We ran CAM-B3LYP on tetragonal Cd3SeTe4Zn2 [I-4m2, No. 119] and found that its cell volume V is 628.7 Å³ and its number of formula units Z is 2.

We ran HSE on rhombohedral NOV6 [R-3, No. 148] and found that its volume of the conventional unit cell (hexagonal axes) is 264.3 Å³ and its number of atoms in the cell is 24.